DFT results

TiSiO4 (F-43m), Co on Ti's site, in the growth that favours it most | r2SCAN with HSE06 band edges | formation energy with Fermi level in mid gap: 1.75 eV
MgZnTe2 (I-42d), Mg vacancy, in the growth that favours it most | r2SCAN+rVV10 with HSE06 band edges (remark: further charges may be stable) | formation energy with Fermi level in mid gap: 0.82 eV